According to r2SCAN meta-GGA, LuNbO$_{4}$ in C2/m has an E$_{f}$ of -3.35 eV/atom.
At the r2SCAN+rVV10 level, C2H4CdCl2N4 in P21/c shows an E$_{f}$ of -0.45 eV/atom.
At the r2SCAN+D4 level, TmYO$_{2}$BrCl in P3m1 shows an E$_{f}$ of -3.40 eV/atom.
According to r2SCAN meta-GGA, Sc$_{6}$Ga$_{2}$O in Fm$\bar{3}$m has an E$_{f}$ of -1.04 eV/atom.
At the r2SCAN meta-GGA level, ScAg$_{2}$Zn$_{9}$ in R$\bar{3}$m shows an E$_{f}$ of -0.15 eV/atom.
At the r2SCAN+rVV10 level, Bi2MgS4 in R-3m shows an E$_{f}$ of -0.76 eV/atom.
At the r2SCAN meta-GGA level, Ti$_{5}$Ga$_{2}$Si$_{2}$ in Cmce shows an E$_{f}$ of -0.62 eV/atom.
According to r2SCAN meta-GGA, BaPd2Al2 in I4/mmm has an E$_{f}$ of -0.69 eV/atom.